Calculated properties

Within r²SCAN, Fe5Pd6Cu in No. 71 is found to have a mean Bader basin volume (Fe) of 11.0 Å³, a mean Bader basin volume (Pd) of 16.2 Å³ and a mean Bader basin volume (Cu) of 11.4 Å³.